When B1 N2 Ti4 (Cmcm) is calculated with r²SCAN, the bulk modulus B$_0$ is 229 GPa. When ordered CuAsSe$_{0.5}$S$_{0.5}$ (Pmc2$_1$) (m/n superlattice, m = 1, n = 1) is calculated with MACE-MPA-0 (machine-learned potential), the bulk modulus B$_0$ is 55 GPa. We ran r²SCAN on Bi4 Ni2 Rh1 (C2/m) and found that its bulk modulus B$_0$ is 82 GPa. We ran r²SCAN on C1 Fe2 Ta1 (I4/mmm) and found that its bulk modulus B$_0$ is 225 GPa.